{"formula": "SrThS3", "sg": "Pnma", "xc": "r²SCAN+rVV10", "mean Bader basin volume (Sr) [Å³]": 18.4, "mean Bader basin volume (Th) [Å³]": 20.5, "mean Bader basin volume (S) [Å³]": 29.1}
{"formula": "CaAgPdF6", "sg": "C2/c", "xc": "r2SCAN meta-GGA", "bulk over shear modulus": 3.21, "longitudinal sound speed [km/s]": 3.64, "transverse sound speed [km/s]": 1.71, "mean sound speed [km/s]": 1.92, "Debye temperature [K]": 232, "minimum lattice thermal conductivity [W/(m K)]": 0.64}
{"formula": "Sr3IrC4", "sg": "C2/m", "xc": "r2SCAN meta-GGA", "mean Bader basin volume (Sr) [Å³]": 18.9, "mean Bader basin volume (Ir) [Å³]": 26.9, "mean Bader basin volume (C) [Å³]": 16.9}
{"formula": "SnO2", "sg": "P42/mnm", "case": "C migration by the vacancy mechanism, rutile, on O's site, paired with a vacancy of O, charge 0, unpaired electrons: 2", "xc": "HSE06 hybrid DFT", "remark": "At the lowest form or the saddle a carrier is only weakly bound, and spreads over much of the supercell", "migration barrier (along [0 0 1]) [eV]": 2.41, "top of the highest hop in which the guest moves [eV]": 2.06}
{"formula": "CsKPo", "sg": "Pnma", "xc": "r²SCAN+rVV10", "field gradient Vzz (Cs) [×10²¹ V/m²]": 3.32, "field gradient's asymmetry (Cs)": 0.18, "quadrupole coupling size (Cs) [MHz]": 0.275, "highest NQR line (Cs) [MHz]": 0.059, "field gradient Vzz (K) [×10²¹ V/m²]": 0.50, "field gradient's asymmetry (K)": 0.45}
{"formula": "L21 Ni2TaAl", "xc": "rVV10", "formation energy [eV/atom]": -0.5}
{"formula": "Na2Ta4O11", "sg": "R-3c", "xc": "DFT-LDA", "formation energy [eV/atom]": -3.1}
{"formula": "TlF3 (101) covered by ZrTe2 (0001)", "xc": "r²SCAN+rVV10", "shortest distance across [Å]": 2.96, "interface dipole [eV]": -2.51}
{"formula": "SiSe", "sg": "Cmc2_1", "xc": "r²SCAN+rVV10", "free path beyond which half of the heat is carried at 300 K by the Boltzmann equation in r2SCAN [nm]": 27.2, "share of the heat-carrying phonons' scattering that is by four-phonon collisions at 300 K by the Boltzmann equation in r2SCAN [%]": 15.2}
{"formula": "ordered Ba0.375Sr0.5Ca0.125", "sg": "Immm", "xc": "r2SCAN meta-GGA", "volume [Å³/atom]": 60}
{"formula": "InGaSb2 (001) [zincblende (100)] covered by Fe (100)", "xc": "r²SCAN+rVV10", "remark": "this method failed a lab check: work of separation", "work of separation [J/m²]": 1.99}
{"formula": "In2O3", "sg": "C2/m", "xc": "r2SCAN meta-GGA", "static dielectric constant": 16}